Crystal; Space group; Method; Result
HgAl2Se3; C2/m; r²SCAN+rVV10; "mean Bader basin volume (Hg) 27.8 Å³; mean Bader basin volume (Al) 6.4 Å³; mean Bader basin volume (Se) 38.3 Å³"
C12H12N2O2; C2/c; r²SCAN+rVV10; "mean Bader basin volume (C) 9.9 Å³; mean Bader basin volume (H) 5.8 Å³; mean Bader basin volume (O) 14.9 Å³; mean Bader basin volume (N) 9.0 Å³"
Pd14CuAs; No. 38; r2SCAN; volume 15 Å³ per atom
lithium aluminum telluride; No. 122; strained cells' levels (r²SCAN, without spin-orbit coupling); electrons' deformation potential 2.7 eV
Pt2RhTe6; No. 12; r²SCAN+rVV10; "colour CIELAB (L*) 75; colour CIELAB (a*) -1; colour CIELAB (b*) 1; colour CIELAB (C*) 2"
Cs4Rb3AgF8; No. 12; r2SCAN; "electrons per atom (filled shells, Cs 5p) 5.9; band centre from the valence band top (filled shells, Cs 5p) -6.81 eV; electrons per atom (filled shells, Rb 4p) 6.0; band centre from the valence band top (filled shells, Rb 4p) -8.87 eV; electrons per atom (filled shells, Ag 4d) 10; band centre from the valence band top (filled shells, Ag 4d) -0.97 eV"
Ba4ZrTi3O12; No. 166; r²SCAN+SOC; "valence spin splitting 0.00 meV; valence spin splitting coefficient α 0.00 eV Å; conduction spin splitting 0.00 meV; conduction spin splitting coefficient α 0.00 eV Å"
SrGa2Sn; No. 62; r2SCAN; "permittivity at 633 nm (ε1) -3.8; permittivity at 633 nm (ε2) 28"